Simulation summary

Formula  Method  Position of the strongest infrared absorption band [1/cm]  Intensity of the strongest IR band [km/mol]  Combined IR intensity of all vibrational modes [km/mol]  Highest LO frequency of the IR-active modes [1/cm]
vacancy-ordered double perovskite cesium chlorostannate  r2SCAN+rVV10 and r2SCAN  301  543  921  322